First-principles data

| crystal | symmetry | method | result |
|---|---|---|---|
| copper monoiodide | P3m1, No. 156 | r2SCAN+rVV10 | cell volume 314.0 Å³; number of atoms in the cell 12; volume per atom 26.17 Å³ |
| molybdenum triboride | R-3m, No. 166 | DFT-r2SCAN | unit-cell volume (hexagonal axes, Z = 6) 220.1 Å³ |
| Sr5Cu | P4/mmm, No. 123 | r2SCAN+D3(BJ)-ATM | unit cell volume 264.5 Å³; number of formula units Z 1; volume per atom 44.08 Å³ |
| Al2NbVTe6 | P-1, No. 2 | r2SCAN+rVV10 | unit cell volume (20 atoms) 564.6 Å³ |